First-principles data

formula  symmetry  method  remark  result
Mg2Cu3Zn  P63/mmc  r2SCAN  -  total spin moment 0.00 μB per formula unit
MnFeNi2  Pmmm  AM05  -  total spin moment 0.00 μB/formula unit
BaAu2SiS4  C222_1  r2SCANh  -  total spin moment per formula unit 0.00 μB
bismuth gold scandium oxide BiAuSc2O6  Cm  r2SCAN+rVV10  -  total magnetic moment 0.00 μB per formula unit
Au3IrOF4  P1  r2SCAN  the magnetic order is undecided  net magnetic moment 0.50 μB per formula unit
SrGa2Se4  Cccm  HSE06+D3  -  net moment m per formula unit 0.00 Bohr magnetons
calcium zirconium nitride CaZrN2  R-3m  r2SCANh  -  total spin moment 0.00 μB/formula unit
Ti2NbC2N  Immm  r2SCAN  -  magnetic moment 0.00 μB/formula unit
Pb2ZnTeF4  Pmn21  r2SCAN  -  net moment per formula unit 0.00 μB
Zr2TaMn3 intermetallic  P4/mmm  PBEsol  doubtful  magnetic moment 0.00 μB/formula unit
A15 Ta3Sn  -  r2SCAN  -  total magnetic moment 0.00 μB/formula unit
Ruddlesden-Popper Ba2PbO4  I4/mmm  r2SCAN  -  total spin moment 0.00 μB/formula unit
zirconium iron carbide Zr3FeC  Cmcm  r2SCAN  -  magnetic moment 0.00 μB per formula unit
PrZnSbO  P4/nmm  HSE06  4f moments left out  total magnetic moment per formula unit 0.00 μB
MnV2O6  I4/mmm  PBE+U  -  total magnetic moment per formula unit 0.00 μB
barium manganese oxide Ba3Mn2O5  Immm  HISS  not the ground state  magnetic moment 6.60 μB per formula unit
Li2WO3(TeO3)  R3  r2SCAN  -  total spin moment 0.00 μB/formula unit
MgZn2W3O12  R3m  PBE  -  total spin moment 0.00 μB/formula unit
RbMnSbO4  Pnma  PBE+U  -  magnetic moment 0.00 μB/formula unit
Ta4NbC4H  I4/m  r2SCAN  -  total magnetic moment 0.00 μB per formula unit
A15 V3Ge  Pm-3n  vdW-DF2  -  total magnetic moment 0.00 μB per formula unit
cesium thallium tungsten chloride Cs2TlWCl6  Fm-3m  r2SCAN+U+rVV10  -  net magnetic moment 0.00 μB per formula unit
potassium manganese aluminum hydride KMnAlH7  Cmme  PBE  -  magnetic moment 0.00 μB per formula unit
VSn3S5Se3  Pm  HISS  another spin order may be lower  magnetic moment 1.00 μB per formula unit